{"compound": "cubic rubidium gallium hydride RbGaH4", "space_group": "No. 216", "system": "+1% biaxial strain in the (111) plane, other dimensions held", "method": "r²SCAN", "wavenumber of the lowest-lying optical phonon at the Brillouin zone centre (negative if imaginary) [1/cm]": -47.99, "orientationally averaged electronic relative permittivity ε_r,∞": 2.485, "long-wavelength refractive index n_∞ averaged over polarisation directions": 1.577, "optical birefringence (extraordinary minus ordinary)": 0.000}
{"compound": "orthorhombic BaAl2Se2Te2", "space_group": "No. 66", "method": "r²SCAN", "wavenumber of the lowest-lying optical phonon at the Brillouin zone centre (negative if imaginary) [1/cm]": 28.51, "orientationally averaged electronic relative permittivity ε_r,∞": 5.300, "long-wavelength refractive index n_∞ averaged over polarisation directions": 2.302}